Computed values

formula; space group; method; result
C₉H₁₀NO₁₂Tb; P-1; r2SCAN+rVV10; "mean net atomic charge of N from Bader analysis -1.35 e; mean net atomic charge of H from Bader analysis 0.59 e; mean net atomic charge of Tb from Bader analysis 2.32 e; mean net atomic charge of C from Bader analysis 0.92 e; mean net atomic charge of O from Bader analysis -1.27 e"
Fe₃Rh; Immm; DFT-r2SCAN; "mean net atomic charge of Fe from Bader analysis 0.27 e; mean net atomic charge of Rh from Bader analysis -0.80 e"
SrRhF₆; Fm-3m; DFT-r2SCAN; "mean net atomic charge of Rh from Bader analysis 2.09 e; mean net atomic charge of F from Bader analysis -0.64 e"
Zr₃NiPtAuAl₃; P-6; DFT-r2SCAN; "mean net atomic charge of Zr from Bader analysis 1.66 e; mean net atomic charge of Ni from Bader analysis -3.00 e; mean net atomic charge of Pt from Bader analysis -3.14 e; mean net atomic charge of Au from Bader analysis -2.70 e; mean net atomic charge of Al from Bader analysis 1.29 e"
ZnRu₂O₆; P4₂/mnm; DFT-r2SCAN; "mean net atomic charge of Zn from Bader analysis 1.46 e; mean net atomic charge of Ru from Bader analysis 2.16 e; mean net atomic charge of O from Bader analysis -0.96 e"
Ba₄Sr₃In; P4/mmm; DFT-r2SCAN; "mean net atomic charge of Ba from Bader analysis 0.64 e; mean net atomic charge of Sr from Bader analysis -0.33 e; mean net atomic charge of In from Bader analysis -1.57 e"
CdCN₃H₆Br₃; C2/c; r2SCAN+rVV10; "mean net atomic charge of Cd from Bader analysis 1.05 e; mean net atomic charge of C from Bader analysis 1.88 e; mean net atomic charge of N from Bader analysis -1.31 e; mean net atomic charge of H from Bader analysis 0.47 e; mean net atomic charge of Br from Bader analysis -0.62 e"
CrRh₂S₄; P4₁22; DFT-r2SCAN; "mean net atomic charge of Cr from Bader analysis 1.35 e; mean net atomic charge of Rh from Bader analysis 0.51 e; mean net atomic charge of S from Bader analysis -0.59 e"